Simulation summary

r2SCAN+rVV10 run on RbCuCrTe2S (P21/m) finished: E_above_hull = 40 meV/atom, cohesive energy = 3.52 eV/atom, electronic DOS g(E_F) = 0.34 per eV per atom, bare electronic specific heat coefficient γ = 4.80 mJ/(mol K²), calculated density = 5.26 g/cm3, formation energy with SOC = -0.717 eV/atom
DFT (r2SCAN) run on Bi-doped PtSn4 (Bi on 8/16 Sn sites) (remark: it fails the test of stability) finished: ΔV/V on formation from the elements = -8.76 %, ΔH_f = -0.192 eV/atom, energy relative to the lowest-energy decomposition products = 0.12 eV/atom
PBEsol+DMFT run on Ti5Se4 (I4/m) finished: electronic specific heat coefficient = 22.644 mJ/(mol K²)
PBEsol+DMFT run on MnWC2 (P6_3/mmc) finished: electronic specific heat coefficient = 8.012 mJ/(mol K²)
DFT (r2SCAN) run on Pt6CuAl (P4/mmm) finished: E_above_hull = 25 meV/atom, cohesive energy = 5.61 eV/atom, electronic DOS g(E_F) = 0.95 per eV per atom, bare electronic specific heat coefficient γ = 17.92 mJ/(mol K²), calculated density = 17.95 g/cm3, formation energy with SOC = -0.393 eV/atom
DFT (r2SCAN) run on CeAg2UO2Se2 (P4mm) finished: E_above_hull = 114 meV/atom, cohesive energy = 5.24 eV/atom, electronic DOS g(E_F) = 0.24 per eV per atom, bare electronic specific heat coefficient γ = 4.48 mJ/(mol K²), calculated density = 8.43 g/cm3, formation energy with SOC = -1.980 eV/atom
r2SCAN, harmonic, at constant volume run on Nb4O5 (Cmmm) finished: constant-volume heat capacity at 298 K (r2SCAN, harmonic approximation) = 176.4 J/(mol K)
DFT (r2SCAN) run on SrCu3Au2 (P6/mmm) finished: E_above_hull = 96 meV/atom, cohesive energy = 3.69 eV/atom, electronic DOS g(E_F) = 0.37 per eV per atom, bare electronic specific heat coefficient γ = 5.22 mJ/(mol K²), calculated density = 10.34 g/cm3, formation energy with SOC = -0.311 eV/atom
PBEsol+DMFT run on VIrSe4 (C2/m) finished: electronic specific heat coefficient = 34.320 mJ/(mol K²)
DFT (r2SCAN) run on Fe3GaAl2 (Pmmm) finished: E_above_hull = 42 meV/atom, cohesive energy = 4.17 eV/atom, electronic DOS g(E_F) = 0.22 per eV per atom, bare electronic specific heat coefficient γ = 3.06 mJ/(mol K²), calculated density = 6.38 g/cm3
DFT (r2SCAN) run on Ca6Ag5Si (Cmmm) finished: E_above_hull = 42 meV/atom, cohesive energy = 2.94 eV/atom, electronic DOS g(E_F) = 0.53 per eV per atom, bare electronic specific heat coefficient γ = 15.0 mJ/(mol K²), calculated density = 4.54 g/cm3
DFT (r2SCAN) run on TiPd5Zn4 (P4/mmm) finished: E_above_hull = 17 meV/atom, cohesive energy = 3.70 eV/atom, electronic DOS g(E_F) = 0.37 per eV per atom, bare electronic specific heat coefficient γ = 8.7 mJ/(mol K²), calculated density = 9.82 g/cm3
PBEsol+DMFT run on CuAl2-type iron hemiboride (Fe2B) finished: electronic specific heat coefficient = 43.65 mJ/(mol K²) [experimental value: Sommerfeld coefficient = 10.641 mJ/(mol K²)]
DFT (r2SCAN) run on YNiCu2Ga4 (R-3m) finished: E_above_hull = 105 meV/atom, cohesive energy = 3.85 eV/atom, electronic DOS g(E_F) = 0.37 per eV per atom, bare electronic specific heat coefficient γ = 6.96 mJ/(mol K²), calculated density = 7.37 g/cm3
DFT (r2SCAN) run on TiPt5Ga (P4/mmm) finished: E_above_hull = 0.0 meV/atom, cohesive energy = 5.93 eV/atom, electronic DOS g(E_F) = 0.34 per eV per atom, bare electronic specific heat coefficient γ = 5.60 mJ/(mol K²), calculated density = 16.53 g/cm3, formation energy with SOC = -0.762 eV/atom
DFT (r2SCAN) run on palladium monoantimonide (PdSb) (P2_1/m) finished: E_above_hull = 102 meV/atom, cohesive energy = 3.65 eV/atom, electronic DOS g(E_F) = 0.47 per eV per atom, bare electronic specific heat coefficient γ = 2.22 mJ/(mol K²), calculated density = 9.53 g/cm3, formation energy with SOC = -0.319 eV/atom [experimental value: PdSb (sudburyite, P63/mmc): density = 9.41 g/cm³ (X-ray density)]